DFT results

[DFT (r2SCAN)] RbK3O2 (P4/nmm): unit-cell volume = 270.5 Å³, number of atoms in the cell = 12
[DFT (PBE)] Al₄Rh₄ScSi₄ (I4/mmm): unit-cell volume = 384.0 Å³, number of atoms in the cell = 26, volume per atom = 14.77 Å³
[DFT (PBEsol)] B2 CoHf (remark: not the ground state): unit-cell volume (2 atoms) = 29.94 Å³
[hybrid DFT (HSE06)] ScMn₁₁Ge₁₁BO₃₆ (P1): unit-cell volume (60 atoms) = 703.8 Å³
[DFT (r2SCAN)] Fe₈ZrHf₃ (R3m): unit-cell volume (hexagonal axes) = 525.0 Å³, number of atoms in the cell = 36
[PET-OMat-S (machine-learned potential)] CuCrV₂ (P4/mmm): unit-cell volume = 50.29 Å³, number of atoms in the cell = 4, volume per atom = 12.57 Å³
[DFT (PBEsol)] NiSi (Pmmn): unit-cell volume = 45.20 Å³, number of atoms in the cell = 4
[DFT (PBE)] Hf₃SrBa₂O₉ (Cmmm): unit-cell volume = 440.6 Å³, number of atoms in the cell = 30
[EAM (force field)] NiMoTi₂ (P4/mmm): unit-cell volume (4 atoms) = 62.00 Å³
[DFT (r2SCAN)] EuAg3P2S8 (C2/c): unit-cell volume (Z = 4) = 1273 Å³
[DFT (r2SCAN)] D023 Al₃Hf: unit-cell volume = 270.6 Å³, number of atoms in the cell = 16
[DFT (r2SCAN)] Hf₄CB₃ (P4/mmm): unit-cell volume = 108.8 Å³, number of atoms in the cell = 8
[r2SCAN+SOC] HfAg2 (P4/nmm): unit-cell volume (Z = 2) = 113.3 Å³, volume per atom = 18.89 Å³
[DFT (PBE)] CsCl-type LiPd (Pm-3m): unit-cell volume (2 atoms) = 26.92 Å³, volume per atom = 13.46 Å³
[DFT (r2SCAN)] AlKC₂O₆ (R3̄): unit-cell volume (hexagonal axes, 30 atoms) = 341.1 Å³, volume per atom = 11.37 Å³
[HSE06+D3(BJ)] In4Se3S (R3m): unit-cell volume (hexagonal axes) = 657.4 Å³, number of formula units Z = 3
[DFT (PBE)] Al₂YLaO₆ (Imm2): unit-cell volume (20 atoms) = 216.3 Å³, volume per atom = 10.82 Å³
[DFT (r2SCAN)] SnZrHf₂N (Cmcm): unit-cell volume (Z = 4) = 355.8 Å³, volume per atom = 17.79 Å³
[PET-MAD-S 1.6 (machine-learned potential)] AgZrLaN (Cmcm): unit-cell volume (16 atoms) = 316.8 Å³
[MACE-MPA-0+D3(BJ) (machine-learned potential)] MgGeN₂O₈ (C2/m) (remark: doubtful: it relaxed to a cell whose proportions differ from the given one's by over 8%): unit-cell volume = 247.3 Å³, number of atoms in the cell = 24
[DFT (r2SCAN)] PtNaRbC₂ (P3m1): unit-cell volume (Z = 1) = 116.3 Å³
[DFT (r2SCAN)] Ta₂LiAgS₆ (Cmmm): unit-cell volume = 401.8 Å³, number of formula units Z = 2, volume per atom = 20.09 Å³
[r2SCAN+rVV10] Cs₄Te₂Se₃S (P1): unit-cell volume = 377.6 Å³, number of formula units Z = 1
[DFT (r2SCAN)] Ta6WMo (Cmmm): unit-cell volume (16 atoms) = 279.2 Å³